First-principles data

Within r2SCAN, C2Ca [I4/mmm] is found to have a magnetic moment of 0.00 μB/formula unit.
O7Si2W2 [C2/m] was studied in HSE06, where its magnetic moment equals 0.00 μB/formula unit.